First-principles data

According to r²SCAN+U, MgMn(CO3)2 in R-3 (temperature: 300) has a four-phonon scattering fraction for heat-carrying modes at 300 K from the Boltzmann transport equation with r2SCAN+U of 9.4 % and a MFP above which phonons contribute half of κL at 300 K from the Boltzmann transport equation with r²SCAN+U of 18.2 nm.
At the r²SCAN+U level, layered CrLiO2 in R-3m, No. 166 (temperature: 300, grain: 20) shows a four-phonon scattering fraction for heat-carrying modes at 300 K from the Boltzmann transport equation with r2SCAN+U of 16.5 % and a MFP above which phonons contribute half of κL at 300 K from the Boltzmann transport equation with r²SCAN+U of 17.6 nm.